{"formula": "melt-quenched amorphous La–O (40 at.% La and 60 at.% O)", "case": "vanadium-on-La substitution", "xc": "DFT-HSE06", "remark": "this method missed its lab check; a learned potential made the glass", "standard deviation over sites of the vertical level above valence band (charge +2 to +1) [eV]": 0.13, "standard deviation over sites of the vertical level above valence band (charge +1 to +2) [eV]": 0.17, "standard deviation over sites of the vertical level above valence band (charge +1 to 0) [eV]": 0.11, "standard deviation over sites of the vertical level above valence band (charge 0 to +1) [eV]": 0.12, "standard deviation over sites of the vertical level above valence band (charge -1 to 0) [eV]": 0.26}